PBEsol gives y-Y2Si2O7 a cell volume (Z = 2) of 280.2 Å³ and a volume per atom of 12.74 Å³.